Simulation summary

We ran r²SCAN+rVV10 on C14H15N3O5S2 in P1 and found that its energy spacing of the two uppermost valence bands is 0.02 eV. We ran r²SCAN+rVV10 on triclinic C7H14NNaO9P2 in P-1, #2 and found that its energy spacing of the two uppermost valence bands is 0.01 eV. We ran r²SCAN+rVV10 on monoclinic Cs4PdP2Se8 in P21/c, #14 and found that its energy spacing of the two uppermost valence bands is 0.00 eV. When monoclinic LiY2AgTe4 in P2/m, #10 is calculated with r²SCAN+rVV10, the energy spacing of the two uppermost valence bands is 0.01 eV. We ran r²SCAN+rVV10 on rhombohedral K4ZnCl6 in R-3c, #167 and found that its energy spacing of the two uppermost valence bands is 0.00 eV. We ran r2SCAN meta-GGA on orthorhombic Rb2SnO2S in Cmcm, #63 and found that its energy spacing of the two uppermost valence bands is 0.26 eV. When Y3AlO6 in Cmc21 is calculated with r2SCAN meta-GGA, the energy spacing of the two uppermost valence bands is 0.14 eV. We ran r2SCAN meta-GGA on hexagonal LaZn3P3 in P63/mmc, #194 and found that its energy spacing of the two uppermost valence bands is 0.00 eV. When monoclinic Sr2PtBr8 in C2/m, #12 is calculated with r²SCAN+rVV10, the energy spacing of the two uppermost valence bands is 0.00 eV. We ran r2SCAN meta-GGA on RbBi3O4Cl2 in Amm2 and found that its energy spacing of the two uppermost valence bands is 0.02 eV. When monoclinic C14H9NOS in P21, #4 is calculated with r²SCAN+rVV10, the energy spacing of the two uppermost valence bands is 0.00 eV. We ran r2SCAN meta-GGA on rhombohedral Ca3Hf3WN8 in R-3m, #166 and found that its energy spacing of the two uppermost valence bands is 0.00 eV.